Crystal	Space group	Theory	Result
monoclinic Cs2AmCl8	C2/m	r2SCAN+rVV10	energy above the convex hull 36 meV atom⁻¹; cohesion energy 3.15 eV/atom; mass density 3.54 g cm⁻³; formation enthalpy with spin-orbit coupling -1.846 eV/atom
Sb2(SO4)3	P21/c	r2SCAN meta-GGA	nearest-neighbour S–O distance 1.45 angstrom; nearest-neighbour Sb–O distance 2.02 angstrom
tetragonal CoRh4Zn2Sn	P4/mmm	r2SCAN meta-GGA	PDOS(EF) of cobalt 3d orbitals per eV per atom of Co 0.47; PDOS(EF) of rhodium 4d orbitals per eV per atom of Rh 0.32; PDOS(EF) of zinc 3d orbitals per eV per atom of Zn 0.008; PDOS(EF) of tin 5s orbitals per eV per atom of Sn 0.025; PDOS(EF) of tin 5p orbitals per eV per atom of Sn 0.096
C4H6I2S3	P21/c	r2SCAN+rVV10	formation energy per atom -0.05 eV/atom